Computed values

When Sc4Pd3Sn (R-3m, rhombohedral) is calculated with r²SCAN, the PDOS(E_F) of scandium 3d orbitals per eV per atom of Sc is 0.83, the PDOS(E_F) of palladium 4d orbitals per eV per atom of Pd is 0.18, the PDOS(E_F) of tin 5s orbitals per eV per atom of Sn is 0.027 and the PDOS(E_F) of tin 5p orbitals per eV per atom of Sn is 0.21.
We ran r²SCAN on ScPd6Tl (P4/mmm) and found that its ε″ (interband, 0.5 eV) is 49, its ε″ (interband, 0.75 eV) is 35, its ε″ (interband, 1 eV) is 27, its ε″ (interband, 1.25 eV) is 34, its ε″ (interband, 1.5 eV) is 32 and its ε″ (interband, 2 eV) is 24.
We ran r²SCAN on La3CoAg2 (Cmmm, orthorhombic) and found that its ΔH_f is -0.14 eV/atom.
We ran r²SCAN on Mg2PtCu3 (R-3m, rhombohedral) and found that its ε″ (interband, 0.5 eV) is 94, its ε″ (interband, 0.75 eV) is 92, its ε″ (interband, 1 eV) is 47, its ε″ (interband, 1.25 eV) is 37, its ε″ (interband, 1.5 eV) is 26 and its ε″ (interband, 2 eV) is 11.
When ZrTaNb2 (P4/mmm, tetragonal) is calculated with r²SCAN, the ε″ (interband, 3 eV) is 16 and the ε″ (interband, 5 eV) is 16.
We ran HSE on an In-on-Ag antisite defect in ordered AgIn0.5Al0.5Te2 (I-4, tetragonal) (site at 0 0 0, multiplicity 2, Wyckoff letter a) (remark: further charges may be stable) and found that its (0/+2) level relative to the valence band maximum is 0.95 eV and its (0/+2) level's depth below the conduction band minimum is 0.57 eV.
We ran r2SCAN+rVV10 on Bi4S5 (I4/m, tetragonal) and found that its ΔH_f is -0.26 eV/atom.
We ran r2SCAN+U on monoclinic libethenite (basic copper phosphate) and found that its Curie–Weiss temperature is -48 K.
When La3Cu7Pd2 (R-3m, rhombohedral) is calculated with optB88-vdW, the N(E) within ~0.4 eV of E_F is 0.589 states/eV per atom.
When zinc-blende magnesium selenide is calculated with r2SCAN+rVV10 and r2SCAN, the mean longitudinal optical phonon energy is 43 meV.
When the (101) surface of Ni3Pt (I4/mmm) (ending in half a plane of Ni over Ni and Pt) is calculated with r²SCAN, the site-projected magnetic moment of the outermost Ni atoms is 0.96 μB and the site-projected magnetic moment of the outermost Pt atoms is 0.36 μB.
When Rb2NpW3O12 (R-3m) is calculated with r2SCAN+U, the mean net atomic charge of Rb from Bader analysis is 0.92 e, the mean net atomic charge of Np from Bader analysis is 2.62 e, the mean net atomic charge of W from Bader analysis is 3.26 e and the mean net atomic charge of O from Bader analysis is -1.19 e.
When LiPaPd2As2 (P-3m1) is calculated with r²SCAN, the zz component of the Li electric-field-gradient tensor in its principal axis system is 0.08 ×10²¹ V/m², the asymmetry parameter of the electric field gradient at Li is 0.00, the absolute value of the nuclear quadrupole coupling constant of lithium is 0.077 MHz, the max. NQR freq. (Li) is 0.039 MHz, the zz component of the As electric-field-gradient tensor in its principal axis system is 4.62 ×10²¹ V/m² and the asymmetry parameter of the electric field gradient at As is 0.00.
When LaIr3AuB (P6/mmm) is calculated with r²SCAN, the ε″ (interband, 0.5 eV) is 75, the ε″ (interband, 0.75 eV) is 45, the ε″ (interband, 1 eV) is 36, the ε″ (interband, 1.25 eV) is 34, the ε″ (interband, 1.5 eV) is 31 and the ε″ (interband, 2 eV) is 14.
We ran r²SCAN on ordered Cs0.5K0.5H2 (P1, triclinic) and found that its electron effective mass at 3° from the b axis is 0.62 m₀, its effective electron mass at 8° to the a* axis is 0.87 m₀ and its m_e* at 10° from the ab-plane normal is 1.2 m₀.
We ran r2SCAN+rVV10 on Ba8Au3Zn (R-3m, rhombohedral) and found that its plasma energy is 2.44 eV, its RMS Fermi velocity is 3.35 ×10⁵ m/s, its figure of merit ρ_0λ is 29.3 ×10⁻¹⁶ Ω m², its ω_p,min is 2.29 eV, its highest plasma frequency ω_p in any direction is 2.51 eV and its ρλ product along the best axis is 27.2 ×10⁻¹⁶ Ω m².
We ran r²SCAN on In2AlN3 (Cmc21) and found that its lattice thermal conductivity along the most conductive direction at room temperature (BTE, r2SCAN) is 52.73 W/m-K.
When LaAuSb (P63/mmc) is calculated with r2SCAN+rVV10, the linear strain along a (%) per 1% increase in volume is 0.24 and the linear strain along c (%) per 1% increase in volume is 0.52.
We ran r2SCAN+U+rVV10 on AgFeCl3 (C2/m, monoclinic) and found that its computed minimum direct energy gap is 3.00 eV.
We ran r2SCAN+rVV10 on Ba6Te3Se2S (C2/m, monoclinic) and found that its shear modulus G is 21.2 GPa, its elastic modulus (E) is 53.4 GPa, its Poisson's ratio (μ) is 0.26, its ρ_calc is 4.98 g/cc, its bulk modulus is 36.9 GPa and its universal anisotropy index A^U is 1.2.
When ordered Cd0.75Zn0.25Se (R3m, rhombohedral) is calculated with r²SCAN, the volume per atom is 27.3 Å³ per atom.
When CaAuGe (Imm2, orthorhombic) is calculated with r²SCAN, the average Bader volume per Ca atom is 13.4 Å^3, the average Bader volume per Au atom is 27.5 Å^3 and the average Bader volume per Ge atom is 22.0 Å^3.
We ran r2SCAN+rVV10 on ordered WSe0.5S1.5 (P-6m2, hexagonal) and found that its ΔH_f is -0.83 eV/atom.
When ZrFeIrIn (F-43m, cubic) is calculated with r²SCAN, the cohesive energy is 5.37 eV/atom, the ρ_calc is 11.17 g/cc and the formation enthalpy with spin-orbit coupling is -0.399 eV/atom.